Calculated properties

| Compound | Space group | System | Theory | Remark | Result |
|---|---|---|---|---|---|
| Y6BiSb2Te3 | C2/m | - | r²SCAN+rVV10 | - | elastic constant (C46) -10.5 GPa |
| AlAs(110)–PdGa5 interface | - | - | r²SCAN | - | interface energy 0.70 J/m² |
| OsIrSiP7 | Pc | (010) surface | r²SCAN | - | surface energy 1.6 J/m2 |
| galena (PbS) | Fm-3m | electrons | r²SCAN + spin-orbit coupling | The undoped crystal's own electrons and holes change the coefficient by 10 μV/K or more up to 10¹⁸ per cm³ at 300 K, up to 10¹⁹ at 600 K and up to 10¹⁹ at 900 K, and the second set's often at heavier doping and lower temperature too. Those values hang on the gap, and on giving electrons and holes the same relaxation time. r2SCAN usually makes a gap too narrow. HSE06 gives these bands a gap of 0.29 eV | highest power factor over relaxation time (with a coefficient of at least 100 microvolt per K, 300 K) 4.1 ×10¹⁰ W/(m K² s); highest power factor over relaxation time (with a coefficient of at least 100 microvolt per K, 600 K) 16 ×10¹⁰ W/(m K² s); highest power factor over relaxation time (with a coefficient of at least 100 microvolt per K, 900 K) 41 ×10¹⁰ W/(m K² s) |
| Ba6Co2ON6 | R-3 | - | r²SCAN | - | field gradient Vzz (N) -1.60 ×10²¹ V/m²; field gradient's asymmetry (N) 0.48; quadrupole coupling size (N) 0.790 MHz; highest NQR line (N) 0.688 MHz |
| Sc2Zn16Si | R3m | - | r²SCAN | - | unscreened plasma energy of free electrons 4.04 eV; least unscreened plasma energy over polarisations 3.78 eV; lowest plasmon 13.13 eV; sunlight absorbed by an opaque piece 36 %; daylight through a 10 nm film 13 %; width of hyperbolic range 0.00 eV |
| TaCo3Al2 | P4/mmm | - | HSE | - | volume 12 Å³/atom |
| ZnAlPS | R3m | - | Boltzmann equation in r²SCAN+rVV10 | - | share of the lattice thermal conductivity that is tunnelling between modes at 300 K by the Boltzmann equation in r2SCAN 0.44 %; ratio of the lattice thermal conductivity in r2SCAN with dispersion forces at 300 K in the best direction to that in the worst 1.16; lattice thermal conductivity in r2SCAN with dispersion forces at 300 K in the worst direction 20.72 W/(m K); mean width of the phonons, as a share of their frequency, in r2SCAN with dispersion forces at 300 K 0.8 %; mean lattice thermal conductivity at 300 K by the Boltzmann equation in r2SCAN 22.94 W/(m K) |